First-principles data

Calculations on TlAgF6 (P-1) with PBEsol yield a conventional cell volume (Z = 1) of 127.8 Å³ and a volume per atom of 15.97 Å³.
Calculations on ordered Ga0.5Al0.5Te (Cmc2_1) with r²SCAN+rVV10 yield a unit cell volume (48 atoms) of 1495 Å³.
With PET-OMat-S+D3(BJ) (machine-learned potential), we obtain for hexagonal La2O3 a volume of the conventional unit cell of 81.00 Å³ and a number of atoms in the cell of 5.
Calculations on Hf3SnO8 (Cmmm) with r2SCAN yield a cell volume of 257.0 Å³ and a number of atoms in the cell of 24.
Calculations on YNiSb (P6_3mc) with r2SCAN yield a unit cell volume of 377.3 Å³ and a number of atoms in the cell of 18.
With PBEsol, we obtain for CaMnF6 (Fm-3m) a unit cell volume of 528.5 Å³ and a number of atoms in the cell of 32.
Calculations on Rb6Ag2O (P63mc) with r2SCAN yield a unit cell volume (18 atoms) of 773.6 Å³ and a volume per atom of 42.98 Å³.
With r2SCAN, we obtain for HgAlN3O6 (R3) a volume of the unit cell (hexagonal axes) of 639.9 Å³ and a number of formula units Z of 3.
With r2SCAN, we obtain for Sr23GeNb4O32 (Cm) a unit cell volume of 2088 Å³ and a number of formula units Z of 2.
With PBE, we obtain for MgIn2Ga (P4/nmm) a conventional cell volume of 189.2 Å³ and a number of formula units Z of 2.
Calculations on In2AlBP4 (Cm) with r2SCAN yield a cell volume V of 327.7 Å³ and a number of atoms in the cell of 16.
Calculations on C40 NbSi2 (P6422) with PBE yield a cell volume of 132.6 Å³, a number of atoms in the cell of 9 and a volume per atom of 14.74 Å³.